DFT results

Crystal	Space group	Theory	Result
orthorhombic Ta2WMoSe8	Imm2	rev-vdW-DF2	unit cell volume 511.8 Å³; number of formula units Z 2
trigonal InGa3Te4	P3m1	PET-MAD-S 1.6+D3(BJ) (machine-learned potential)	unit cell volume 251.9 Å³; number of formula units Z 1
orthorhombic ZrGe2SiO8	Cmm2	LDA	unit cell volume 234.2 Å³; number of formula units Z 2; volume per atom 9.759 Å³
rhombohedral InSi2	R-3m	MACE-MPA-0 (machine-learned potential)	unit cell volume (hexagonal axes) 199.2 Å³; number of formula units Z 3; volume per atom 22.14 Å³
CaY7Ag2Si6As4	R3m	r2SCAN	unit cell volume (hexagonal axes) 1324 Å³; number of atoms in the cell 60; volume per atom 22.07 Å³
D019 Ni3In	-	PET-OMat-S (machine-learned potential)	unit cell volume 104.1 Å³; number of formula units Z 2; volume per atom 13.01 Å³
cubic NiGaSn	F-43m	PBEsol	unit cell volume 204.6 Å³; number of formula units Z 4
SrBiO2Br	Cmcm	PBE	unit cell volume (20 atoms) 441.4 Å³
tetragonal CdSiN2	I-42d	r2SCAN	unit cell volume (16 atoms) 188.2 Å³; volume per atom 11.76 Å³
monoclinic MgAlO(PO4)	P21/c	r2SCAN	unit cell volume (32 atoms) 396.8 Å³
RuNiAl2	I4/mmm	vdW-DF-cx	unit cell volume (Z = 4) 201.0 Å³
fluorite-type NbH2	Fm-3m	r2SCAN	unit cell volume (12 atoms) 93.96 Å³
C7H8O4	P21/c	r2SCAN+rVV10	unit cell volume (Z = 4) 664.2 Å³
tetragonal Na2ScH5	P4/mmm	N12	unit cell volume (Z = 1) 123.8 Å³
Pb2Ge2STe3	R3m	HSE06	unit cell volume (hexagonal axes) 702.5 Å³; number of formula units Z 3
Fe2(OH)F5	C2	r2SCAN+U	unit cell volume (Z = 2) 196.9 Å³
monoclinic WMo4Te4Se6	Cm	r2SCAN	unit cell volume 720.9 Å³; number of formula units Z 2; volume per atom 24.03 Å³
GaAl5Sb6	C222	PET-MAD-S 1.6+D3(BJ) (machine-learned potential)	unit cell volume 695.6 Å³; number of atoms in the cell 24
MgCu2-type HfMo2	-	PBEsol	unit cell volume 420.2 Å³; number of formula units Z 8; volume per atom 17.51 Å³
EuZr2NbN4	P63/mmc	r2SCAN	unit cell volume (16 atoms) 200.6 Å³
cubic NaH	Fm-3m	HSE06	unit cell volume (Z = 4) 110.9 Å³
monoclinic Hg3Zn2(PO4)2	P21/c	r2SCAN+rVV10	unit cell volume 451.8 Å³; number of atoms in the cell 30; volume per atom 15.06 Å³
Pb2B2O5	P-1	r2SCAN	unit cell volume 255.6 Å³; number of atoms in the cell 18
Mg3In	Fm-3m	r2SCAN	unit cell volume 355.8 Å³; number of formula units Z 4